Calculated properties

1. hexagonal NbMoS4 [P-6m2]: HSE sizes of the largest moments within atomic spheres (Nb) 0.46 μB